DFT results

DFT (r2SCAN) run on NiCoP (Pnma, no. 62) finished: ΔE_hull = 70 meV/atom, crystal binding energy relative to isolated atoms = 4.69 eV/atom, total DOS at the Fermi energy = 0.31 per eV per atom, bare linear specific-heat coefficient γb = 2.19 mJ/(mol K²), ρ = 7.79 g/cm³
r2SCAN+DMFT at 600 K with a fixed double counting run on SnNiNd (Pnma, no. 62) (remark: 4f levels left out) finished: DMFT magnetic-ion character of the band-edge states (lesser of the two edge values, 0 if there is no gap or a broad band defines it) = 0.00 %, electronic heat capacity coefficient by DMFT = 7.92 mJ/(mol K²)
r2SCAN+rVV10 run on MnCaSb2 (P4/nmm, no. 129) finished: ΔE_hull = 0.0 meV/atom, crystal binding energy relative to isolated atoms = 3.51 eV/atom, total DOS at the Fermi energy = 0.15 per eV per atom, bare linear specific-heat coefficient γb = 1.44 mJ/(mol K²), ρ = 5.49 g/cm³, E_form (SOC) = -0.694 eV/atom [expt.: MnCaSb2 (SrZnSb2 type, Pnma): density = 5.43 g/cm³ (single crystal, X-ray density, X-ray diffraction)]
DFT (r2SCAN) run on Co9ZrMg2 (R-3m, no. 166) finished: ΔE_hull = 40 meV/atom, crystal binding energy relative to isolated atoms = 4.34 eV/atom, total DOS at the Fermi energy = 0.91 per eV per atom, bare linear specific-heat coefficient γb = 25.7 mJ/(mol K²), ρ = 7.12 g/cm³
a learned potential, harmonic, at constant volume, without any electrons' part, on a structure that the potential relaxed and DFT didn't run on Pt7NiSi4 (P-43m, no. 215) finished: harmonic phonon heat capacity at 298 K calculated with a machine-learned potential = 271 J/(mol K)
DFT (r2SCAN) run on TaAlO4 (P21/c, no. 14) finished: vibrational entropy at 50 K = 5.4 J/(mol K), vibrational entropy at 100 K = 19.8 J/(mol K), vibrational entropy at 200 K = 58.8 J/(mol K), vibrational entropy at 298 K = 96.0 J/(mol K), vibrational entropy at 600 K = 181.8 J/(mol K), vibrational entropy at 1000 K = 253.8 J/(mol K)
PBEsol+DMFT run on PtCo2Ti (P4/mmm, no. 123), -0.75% (001) biaxial strain finished: linear specific heat coefficient γ = 15.700 mJ/(mol K²)
r2SCAN+rVV10 run on Cu2CdSnTe2S2 (Fmm2) finished: CV at 50 K = 79.2 J/(mol K), CV at 100 K = 137.6 J/(mol K), CV at 200 K = 178.4 J/(mol K), CV at 298 K = 189.6 J/(mol K), CV at 600 K = 196.8 J/(mol K), CV at 1000 K = 198.4 J/(mol K)